Calculated properties

Compound	Symmetry	Theory	Unit cell volume (24 atoms) [Å³]
β-antimony tetroxide	C2/c	BEEF-vdW	322.1